First-principles data

When wolframite-type GaTaO4 (space group P2/c) is calculated with DFT-r2SCAN, the average linear thermal expansion coefficient at 100 K is 1.6 ×10⁻⁶ K⁻¹, the average linear thermal expansion coefficient at 200 K is 3.7 ×10⁻⁶ K⁻¹, the average linear thermal expansion coefficient at 300 K is 5.0 ×10⁻⁶ K⁻¹, the average linear thermal expansion coefficient at 400 K is 5.8 ×10⁻⁶ K⁻¹, the average linear thermal expansion coefficient at 500 K is 6.2 ×10⁻⁶ K⁻¹ and the average linear thermal expansion coefficient at 700 K is 6.6 ×10⁻⁶ K⁻¹.
We ran r2SCAN+U on BaNi4O8 (space group R-3m) and found that its average linear thermal expansion coefficient at 100 K is 2.2 ×10⁻⁶ K⁻¹, its average linear thermal expansion coefficient at 200 K is 4.5 ×10⁻⁶ K⁻¹, its average linear thermal expansion coefficient at 300 K is 6.0 ×10⁻⁶ K⁻¹, its average linear thermal expansion coefficient at 400 K is 6.8 ×10⁻⁶ K⁻¹, its average linear thermal expansion coefficient at 500 K is 7.2 ×10⁻⁶ K⁻¹ and its average linear thermal expansion coefficient at 700 K is 7.6 ×10⁻⁶ K⁻¹.
We ran r2SCAN+U on spinel MnFe2O4 (space group Fd-3m) and found that its average linear thermal expansion coefficient at 100 K is 1.5 ×10⁻⁶ K⁻¹, its average linear thermal expansion coefficient at 200 K is 4.7 ×10⁻⁶ K⁻¹, its average linear thermal expansion coefficient at 300 K is 6.4 ×10⁻⁶ K⁻¹, its average linear thermal expansion coefficient at 400 K is 7.2 ×10⁻⁶ K⁻¹, its average linear thermal expansion coefficient at 500 K is 7.6 ×10⁻⁶ K⁻¹ and its average linear thermal expansion coefficient at 700 K is 8.0 ×10⁻⁶ K⁻¹. Measurements on it find a linear thermal expansion coefficient of 12.5 10⁻⁶/K (298 to 1073 K).
We ran DFT-r2SCAN on In3GaP4 (space group P-43m) and found that its average linear thermal expansion coefficient at 1000 K is 6.1 ×10⁻⁶ K⁻¹ and its average linear thermal expansion coefficient at 1300 K is 6.1 ×10⁻⁶ K⁻¹.
When ScCr6Ge6 (space group Amm2) is calculated with DFT-r2SCAN, the average linear thermal expansion coefficient at 100 K is 11.7 ×10⁻⁶ K⁻¹, the average linear thermal expansion coefficient at 200 K is 16.8 ×10⁻⁶ K⁻¹, the average linear thermal expansion coefficient at 300 K is 18.2 ×10⁻⁶ K⁻¹, the average linear thermal expansion coefficient at 400 K is 18.7 ×10⁻⁶ K⁻¹, the average linear thermal expansion coefficient at 500 K is 19.0 ×10⁻⁶ K⁻¹ and the average linear thermal expansion coefficient at 700 K is 19.2 ×10⁻⁶ K⁻¹.
When AgCuCdSiS4 (space group I-4) is calculated with DFT-r2SCAN, the average linear thermal expansion coefficient at 1000 K is 9.2 ×10⁻⁶ K⁻¹ and the average linear thermal expansion coefficient at 1300 K is 9.3 ×10⁻⁶ K⁻¹.
We ran DFT-r2SCAN on Ga3AlP4 (space group P-43m) and found that its average linear thermal expansion coefficient at 100 K is 1.1 ×10⁻⁶ K⁻¹, its average linear thermal expansion coefficient at 200 K is 3.7 ×10⁻⁶ K⁻¹, its average linear thermal expansion coefficient at 300 K is 4.9 ×10⁻⁶ K⁻¹, its average linear thermal expansion coefficient at 400 K is 5.4 ×10⁻⁶ K⁻¹, its average linear thermal expansion coefficient at 500 K is 5.6 ×10⁻⁶ K⁻¹ and its average linear thermal expansion coefficient at 700 K is 5.9 ×10⁻⁶ K⁻¹.
We ran DFT-r2SCAN on Zn4Se3S (space group P-43m) and found that its average linear thermal expansion coefficient at 100 K is 3.8 ×10⁻⁶ K⁻¹, its average linear thermal expansion coefficient at 200 K is 7.0 ×10⁻⁶ K⁻¹, its average linear thermal expansion coefficient at 300 K is 7.9 ×10⁻⁶ K⁻¹, its average linear thermal expansion coefficient at 400 K is 8.3 ×10⁻⁶ K⁻¹, its average linear thermal expansion coefficient at 500 K is 8.4 ×10⁻⁶ K⁻¹ and its average linear thermal expansion coefficient at 700 K is 8.6 ×10⁻⁶ K⁻¹.
When Sc2S3 (space group Fddd) is calculated with DFT-r2SCAN, the average linear thermal expansion coefficient at 100 K is 5.5 ×10⁻⁶ K⁻¹, the average linear thermal expansion coefficient at 200 K is 9.5 ×10⁻⁶ K⁻¹, the average linear thermal expansion coefficient at 300 K is 10.8 ×10⁻⁶ K⁻¹, the average linear thermal expansion coefficient at 400 K is 11.3 ×10⁻⁶ K⁻¹, the average linear thermal expansion coefficient at 500 K is 11.5 ×10⁻⁶ K⁻¹ and the average linear thermal expansion coefficient at 700 K is 11.7 ×10⁻⁶ K⁻¹.
When Al4Sb3As (space group P-43m) is calculated with r2SCAN+rVV10, the average linear thermal expansion coefficient at 100 K is 1.0 ×10⁻⁶ K⁻¹, the average linear thermal expansion coefficient at 200 K is 3.6 ×10⁻⁶ K⁻¹, the average linear thermal expansion coefficient at 300 K is 4.6 ×10⁻⁶ K⁻¹, the average linear thermal expansion coefficient at 400 K is 5.0 ×10⁻⁶ K⁻¹, the average linear thermal expansion coefficient at 500 K is 5.2 ×10⁻⁶ K⁻¹ and the average linear thermal expansion coefficient at 700 K is 5.4 ×10⁻⁶ K⁻¹.